Calculations on L10 PdFe [P4/mmm, No. 123] with GAM (remark: not the ground state) yield a mean atomic volume of 14.6 Å^3/atom.